Q: What does r²SCAN give for interstitial boron (B_i) diffusion in hexagonal lanthanum oxide (q=-1, unpaired electrons: 2) (remark: If the spin changes on the way, to 0 unpaired electrons, the barrier in r2SCAN could be as low as 1.32 eV; If the spin changes on the way, to 0 unpaired electrons, the barrier in HSE06 could be as low as 1.39 eV; this method missed its lab check)?
A: The migration barrier (within the (0 0 1) plane) is 1.61 eV.

Q: What does HSE06 give for interstitial fluorine (F_i) diffusion in tetragonal strontium titanate (q=-1)?
A: The migration barrier (within the (1 1 0) plane) is 0.88 eV.

Q: What does CCSD(T) embedded in RPA+ give for the nitrogen–vacancy pair moving on the oxygen sublattice in garnet YAG (q=-1) (remark: At the highest saddle the closed shell isn't the lowest electronic state; The program warned of gap_may_close; A doubles amplitude reaches 0.17, so one determinant may be a poor start; this method missed its lab check)?
A: The migration barrier (along [1 -1 -1]) is 3.50 eV.

Q: What does r2SCAN on a learned potential's paths give for arsenic vacancy hopping in hexagonal ordered ScSb0.5As0.5 in P63/mmc, #194 (path: the easiest)?
A: The migration barrier is 3.36 eV.

Task: estimate the RPA+ on HSE06's orbitals result for interstitial hafnium (Hf_i) diffusion in zinc-blende boron arsenide (q=0) (remark: this method missed its lab check).
Answer: migration barrier (in all three dimensions) 2.34 eV

Task: estimate the RPA+ on HSE06's orbitals result for Ag migration by the interstitial mechanism in HfZrO4 (ordered ferroelectric, charge +2, unpaired electrons: 1) (remark: r2SCAN's value in the smaller cell, where this and the later corrections are taken, differs from the larger cell's by 0.26 eV; this method missed its lab check).
Answer: migration barrier (along [1 0 0]) 1.63 eV

Q: What does HSE06 on a learned potential's paths give for oxygen vacancy hopping in monoclinic Pb2Ti3O8 in C2/m, #12 (ion charge: -2, path: the easiest)?
A: The migration barrier is 0.70 eV.

Q: What does HSE06 give for rubidium vacancy hopping in rock-salt rubidium chloride (q=-1)?
A: The migration barrier (one hop, over the shortest distance, 4.68 Å) is 0.63 eV.

Q: What does HSE06 give for interstitial cobalt (Co_i) diffusion in 3C-silicon carbide (q=+1, unpaired electrons: 2) (remark: this method missed its lab check)?
A: The migration barrier (in all three dimensions) is 2.18 eV.

Q: What does r2SCAN on a learned potential's paths give for interstitial fluorine (F_i) diffusion in tetragonal Ba2Mn2OSe2F2 in I4/mmm, #139 (ion charge: -1, path: the easiest)?
A: The migration barrier is 0.39 eV.

Task: estimate the r2SCAN on a learned potential's paths result for zinc vacancy hopping in tetragonal ZnBeSe2 in I-42d, #122 (ion charge: 2, path: the easiest).
Answer: migration barrier 0.98 eV

Task: estimate the HSE06 on a learned potential's paths result for strontium vacancy hopping in monoclinic SrCrO4 (strontium chromate) in P21/c, #14 (ion charge: 2, path: the easiest).
Answer: migration barrier 1.78 eV